Computed values

Task: estimate the DFT-PBE result for GaVC₂ (P3m1).
Answer: cell volume 146.7 Å³, number of atoms in the cell 12 and volume per atom 12.23 Å³

Q: What does rev-vdW-DF2 give for InAg (P6₃/mmc)?
A: The volume of the conventional unit cell is 93.61 Å³ and the number of atoms in the cell is 4.

Task: estimate the PW91 result for SnGeN₂ (Ima2).
Answer: unit cell volume (16 atoms) 235.3 Å³

Task: estimate the HSE06+D3 result for SnSb₂F₁₂ (Pa3̄).
Answer: unit cell volume (Z = 4) 889.8 Å³

Task: estimate the DFT (r2SCAN) result for IrHg (P4/mmm).
Answer: cell volume 33.94 Å³, number of formula units Z 1 and volume per atom 16.97 Å³

Task: estimate the DFT (r2SCAN) result for Pr₄Si₃S₁₂ (R3c).
Answer: volume of the conventional unit cell (hexagonal axes) 2588 Å³, number of atoms in the cell 114 and volume per atom 22.70 Å³

Q: What does hybrid DFT (HSE06) give for Rb₂LiBiCl₆ (Fm3̄m)?
A: The cell volume is 1171 Å³ and the number of formula units Z is 4.

Task: estimate the HISS result for MgHg₃SeTe₃ (R3m).
Answer: volume of the unit cell (hexagonal axes) 788.1 Å³ and number of formula units Z 3

Task: estimate the PET-OMat-S (machine-learned potential) result for MgYCo₄ (F4̄3m).
Answer: volume of the unit cell 345.3 Å³ and number of formula units Z 4

Task: estimate the DFT-PBEsol result for WRuAg₂ (Cmcm).
Answer: cell volume V (Z = 4) 247.1 Å³ and volume per atom 15.44 Å³

Task: estimate the DFT (r2SCAN) result for CrNb₂CN₂ (Imm2).
Answer: conventional cell volume 124.4 Å³ and number of formula units Z 2

Q: What does B3LYP give for NaSmP₂S₆ (P2₁/c)?
A: The unit-cell volume is 965.6 Å³ and the number of formula units Z is 4.

Q: What does r2SCAN+rVV10 give for LaThPN₄ (Pm)?
A: The volume of the conventional unit cell (Z = 2) is 199.5 Å³ and the volume per atom is 14.25 Å³.

Q: What does hybrid DFT (HSE06) give for zirconium germanate (I4̄m2)?
A: The volume of the unit cell is 147.8 Å³, the number of formula units Z is 2 and the volume per atom is 12.31 Å³.

Task: estimate the hybrid DFT (HSE06) result for Ir2Cu2Pt (C2/m).
Answer: cell volume 135.8 Å³, number of atoms in the cell 10 and volume per atom 13.58 Å³

Task: estimate the GFN1-xTB (tight binding) result for titanium monocarbide (P3m1).
Answer: volume of the conventional unit cell 66.93 Å³, number of atoms in the cell 6 and volume per atom 11.15 Å³

Task: estimate the DFT (r2SCAN) result for W₂CoB₂ (Immm).
Answer: volume of the conventional unit cell 101.6 Å³, number of atoms in the cell 10 and volume per atom 10.16 Å³

Q: What does DFT-PBEsol give for Sn₃TeSe₅ (P31m)?
A: The unit cell volume is 241.4 Å³ and the number of atoms in the cell is 9.

Task: estimate the PET-OMat-S (machine-learned potential) result for Ta₄TiTl₃ (Cmmm).
Answer: unit-cell volume 313.9 Å³ and number of formula units Z 2

Q: What does r2SCAN+rVV10 give for Cs₂TeI₂Cl₄ (P1̄)?
A: The volume of the conventional unit cell is 327.8 Å³ and the number of formula units Z is 1.

Q: What does PET-OMat-S (machine-learned potential) give for Ti₂PI (P6̄m2)?
A: The cell volume (4 atoms) is 75.70 Å³.

Q: What does DFT-PBEsol give for La3C2I (P-3m1)?
A: The volume of the unit cell (Z = 1) is 145.8 Å³ and the volume per atom is 24.30 Å³.

Task: estimate the DFT (LDA) result for MoSiC2 (P3m1).
Answer: cell volume V 89.12 Å³, number of formula units Z 2 and volume per atom 11.14 Å³

Q: What does DFT-PBE give for dicobalt phosphide (Fm3̄m)?
A: The unit-cell volume is 137.0 Å³ and the number of formula units Z is 4.

Q: What does hybrid DFT (HSE06) give for ZnO (R-3)?
A: The cell volume (hexagonal axes) is 487.8 Å³ and the number of atoms in the cell is 36.

Q: What does WC give for In2O (Pn-3m)?
A: The cell volume V is 129.8 Å³ and the number of formula units Z is 2.

Q: What does DFT-PBEsol give for HfV₃O₆ (R3̄)?
A: The conventional cell volume (hexagonal axes, Z = 6) is 702.4 Å³.

Task: estimate the DFT (r2SCAN) result for Mg₆AlSn (P6̄m2).
Answer: volume of the conventional unit cell 170.7 Å³, number of atoms in the cell 8 and volume per atom 21.34 Å³

Q: What does DFT (LDA) give for Cs2NaBi (P63/mmc)?
A: The cell volume (8 atoms) is 338.0 Å³ and the volume per atom is 42.25 Å³.

Task: estimate the DFT-PBE result for Pr₂FeB₂ (Pnma).
Answer: cell volume V (20 atoms) 379.0 Å³

Task: estimate the DFT-PBEsol result for MgZn₂Te₃ (P3m1).
Answer: unit cell volume (6 atoms) 178.2 Å³ and volume per atom 29.70 Å³

Q: What does PET-MAD-S 1.6 (machine-learned potential) give for Al₃GaO₆ (R3)?
A: The volume of the unit cell (hexagonal axes) is 263.9 Å³, the number of atoms in the cell is 30 and the volume per atom is 8.798 Å³.